Computed values

monoclinic GaInLi₂Se₂Te₂ [C2, No. 5] | hybrid DFT (HSE06) | computed band-gap energy: 2.6 eV